First-principles data

monoclinic NH<sub>4</sub>NaLi<sub>2</sub>(SO<sub>4</sub>)<sub>2</sub> (C2, No. 5) by r2SCAN → energy separation between the two highest valence bands 0.01 eV
spinel trizirconium tetranitride by r2SCAN → energy separation between the two highest valence bands 0.00 eV
triclinic C<sub>15</sub>H<sub>20</sub>Cl<sub>2</sub>SiZr (P-1, No. 2) by r²SCAN+rVV10 → energy separation between the two highest valence bands 0.00 eV
rhombohedral TlVCl<sub>6</sub> (R-3, No. 148) by r²SCAN+rVV10 → energy separation between the two highest valence bands 0.11 eV
monoclinic CdTcO<sub>4</sub>Br (C2/m, No. 12) by r2SCAN → energy separation between the two highest valence bands 0.28 eV
orthorhombic Nb<sub>3</sub>O<sub>7</sub>Cl (Pnma, No. 62) by r2SCAN → energy separation between the two highest valence bands 0.00 eV
rhombohedral Bi<sub>2</sub>MgTiO<sub>6</sub> (bismuth magnesium titanate) (R3, No. 146) by r2SCAN → energy separation between the two highest valence bands 0.08 eV
half-Heusler TbPtSb by r2SCAN → energy separation between the two highest valence bands 0.00 eV
BaLaAgSe3 (Pnma) by r²SCAN+rVV10 → energy separation between the two highest valence bands 0.12 eV
orthorhombic KIO<sub>2</sub>F<sub>2</sub> (potassium difluorodioxoiodate) (Pca2<sub>1</sub>, No. 29) by r2SCAN → energy separation between the two highest valence bands 0.00 eV
Ba2SnTe2Se2 (P21/m) by r²SCAN+rVV10 → energy separation between the two highest valence bands 0.44 eV
RbTlCl2 (P4/mmm) by r²SCAN+rVV10 → energy separation between the two highest valence bands 1.06 eV
Ca3AsP (C2/c) by r²SCAN+rVV10 → energy separation between the two highest valence bands 0.15 eV
rhombohedral Y<sub>3</sub>IrO<sub>6</sub> (R-3, No. 148) by r2SCAN → energy separation between the two highest valence bands 0.01 eV
tetragonal Ca<sub>2</sub>RhH<sub>5</sub> (I4mm, No. 107) by r2SCAN → energy separation between the two highest valence bands 2.13 eV
orthorhombic Bi<sub>2</sub>InNbO<sub>7</sub> (Imma, No. 74) by r2SCAN → energy separation between the two highest valence bands 0.03 eV
monoclinic KNaZnS<sub>2</sub> (C2/c, No. 15) by r²SCAN+rVV10 → energy separation between the two highest valence bands 0.02 eV
ordered FrI₀.₅Cl₀.₅ (R3̄m) by r²SCAN+rVV10 → energy separation between the two highest valence bands 0.00 eV
triclinic C<sub>14</sub>H<sub>10</sub>BrF<sub>3</sub>O<sub>4</sub> (P-1, No. 2) by r²SCAN+rVV10 → energy separation between the two highest valence bands 0.08 eV
Ca2Zn2P3 (C2/m) by r2SCAN → energy separation between the two highest valence bands 0.46 eV
orthorhombic Rb<sub>2</sub>KNaO<sub>2</sub> (Ibam, No. 72) by r2SCAN → energy separation between the two highest valence bands 0.05 eV
tetragonal FrMgP (P4/nmm, No. 129) by r²SCAN+rVV10 → energy separation between the two highest valence bands 0.00 eV
triclinic C<sub>5</sub>H<sub>7</sub>N<sub>11</sub>O<sub>6</sub> (P-1, No. 2) by r²SCAN+rVV10 → energy separation between the two highest valence bands 0.04 eV
C5H5AgClN5O4 (P-1) by r²SCAN+rVV10 → energy separation between the two highest valence bands 0.23 eV